First-principles data

We ran r2SCAN + SOC on CrZrGe in Pnma, #62 and found that its Zr orbital magnetic moment (spin quantization axis along a) is -0.005 μB.
When W3Ca2O8 in Cm, #8 (calculated at 600 K) is calculated with r2SCAN+U, the median mean free path of heat carriers is 30 nm, the median group speed of heat-conducting phonon modes is 3.0 km s⁻¹ and the κ-weighted median phonon relaxation time is 8.7 ps.